{"compound": "rhombohedral Zn17Dy2", "method": "r²SCAN", "minimum Zn–Zn interatomic distance [angstrom]": 2.51, "shortest Dy–Zn bond length [angstrom]": 3.06}
{"compound": "InNb2S4", "space_group": "Imm2", "method": "r²SCAN", "shortest Nb–S bond length [angstrom]": 2.47, "shortest In–S bond length [angstrom]": 2.99}
{"compound": "CaYCu", "space_group": "I4mm", "method": "r²SCAN", "shortest Y–Cu bond length [angstrom]": 2.90, "shortest Ca–Cu bond length [angstrom]": 3.15}
{"compound": "Sn2BiSb2", "space_group": "R-3m", "method": "r2SCAN+rVV10", "shortest Sn–Sb bond length [angstrom]": 3.01, "shortest Bi–Sb bond length [angstrom]": 3.17}
{"compound": "monoclinic LiSr2AlC4N8", "space_group": "C2/c", "method": "r²SCAN", "shortest C–N bond length [angstrom]": 1.20, "shortest Al–N bond length [angstrom]": 1.85, "shortest Li–N bond length [angstrom]": 2.05, "shortest Sr–N bond length [angstrom]": 2.53}
{"compound": "hexagonal Al12Ni7Mg2", "space_group": "P-6", "method": "r²SCAN", "shortest Ni–Al bond length [angstrom]": 2.39, "shortest Mg–Ni bond length [angstrom]": 2.78}
{"compound": "NaBaTaS4", "space_group": "P21/c", "method": "r2SCAN+rVV10", "shortest Ta–S bond length [angstrom]": 2.26, "shortest Na–S bond length [angstrom]": 2.87, "shortest Ba–S bond length [angstrom]": 3.14}
{"compound": "monoclinic WNd2O6", "space_group": "C2/c", "method": "r²SCAN", "shortest W–O bond length [angstrom]": 1.80, "shortest Nd–O bond length [angstrom]": 2.28}
{"compound": "cubic RuFe4Nb", "space_group": "F-43m", "method": "r²SCAN", "minimum Fe–Fe interatomic distance [angstrom]": 2.40, "shortest Fe–Ru bond length [angstrom]": 2.82, "shortest Nb–Fe bond length [angstrom]": 2.82}
{"compound": "SrPdCuGe2", "space_group": "I-4m2", "method": "r²SCAN", "shortest Cu–Ge bond length [angstrom]": 2.50, "shortest Pd–Ge bond length [angstrom]": 2.50, "shortest Sr–Ge bond length [angstrom]": 3.33}
{"compound": "tetragonal AlMoZr2", "space_group": "P4/mmm", "method": "r²SCAN", "shortest Zr–Mo bond length [angstrom]": 2.88, "shortest Zr–Al bond length [angstrom]": 2.96}
{"compound": "Ta2NbMo", "space_group": "F-43m", "method": "r²SCAN", "shortest Ta–Mo bond length [angstrom]": 2.82, "shortest Ta–Nb bond length [angstrom]": 2.82, "minimum Ta–Ta interatomic distance [angstrom]": 2.82}
{"compound": "rhombohedral Sn2USrS6", "space_group": "R3", "method": "r2SCAN+rVV10", "shortest U–S bond length [angstrom]": 2.56, "shortest Sn–S bond length [angstrom]": 2.75, "shortest Sr–S bond length [angstrom]": 2.92}
{"compound": "tetragonal Al4Ga2NiLa", "space_group": "P4/mmm", "method": "r²SCAN", "minimum Ga–Ga interatomic distance [angstrom]": 2.44, "shortest Ni–Al bond length [angstrom]": 2.48, "shortest La–Ga bond length [angstrom]": 3.21}
{"compound": "rhombohedral In7MgBa12", "space_group": "R-3", "method": "r²SCAN", "shortest Mg–In bond length [angstrom]": 3.01, "shortest Ba–In bond length [angstrom]": 3.48}
{"compound": "monoclinic Ru5CoNb6", "space_group": "C2/m", "method": "r²SCAN", "shortest Nb–Ru bond length [angstrom]": 2.67, "shortest Nb–Co bond length [angstrom]": 2.68}
{"compound": "tetragonal GaAu2AgTe4", "space_group": "I-42m", "method": "r2SCAN+rVV10", "shortest Ga–Te bond length [angstrom]": 2.63, "shortest Au–Te bond length [angstrom]": 2.69, "shortest Ag–Te bond length [angstrom]": 2.72}
{"compound": "monoclinic Sc2MnRb2S6", "space_group": "C2/m", "method": "r²SCAN", "shortest Mn–S bond length [angstrom]": 2.40, "shortest Sc–S bond length [angstrom]": 2.58, "shortest Rb–S bond length [angstrom]": 3.27}
{"compound": "triclinic Li2MgCr3S6O24", "space_group": "P1", "method": "r2SCAN+U", "shortest S–O bond length [angstrom]": 1.44, "shortest Li–O bond length [angstrom]": 1.90, "shortest Cr–O bond length [angstrom]": 1.95, "shortest Mg–O bond length [angstrom]": 1.99}
{"compound": "monoclinic SnPd4Mn", "space_group": "C2/m", "method": "r²SCAN", "shortest Mn–Pd bond length [angstrom]": 2.75, "shortest Pd–Sn bond length [angstrom]": 2.76}
{"compound": "monoclinic BiAu2BaP", "space_group": "P21/m", "method": "r2SCAN+rVV10", "shortest Au–P bond length [angstrom]": 2.38, "shortest Au–Bi bond length [angstrom]": 2.80, "shortest Ba–P bond length [angstrom]": 3.22}
{"compound": "trigonal ZnCuNaF6", "space_group": "P-31c", "method": "r²SCAN", "shortest Cu–F bond length [angstrom]": 1.89, "shortest Zn–F bond length [angstrom]": 2.03, "shortest Na–F bond length [angstrom]": 2.32}
{"compound": "orthorhombic AlRu2YC", "space_group": "Cmcm", "method": "r²SCAN", "shortest Ru–C bond length [angstrom]": 1.85, "shortest Ru–Al bond length [angstrom]": 2.51, "shortest Y–C bond length [angstrom]": 2.71}
{"compound": "cubic Zr3HfCN3", "space_group": "Pm-3m", "method": "r²SCAN", "shortest Hf–N bond length [angstrom]": 2.30, "shortest Zr–C bond length [angstrom]": 2.30}